Compound	Symmetry	Functional	MAE/V [MJ/m³]	Magnetic anisotropy energy (MAE) [meV per magnetic atom]
Fe2Pd6Sb	Fmmm, No. 69	r²SCAN+SOC	0.50	0.21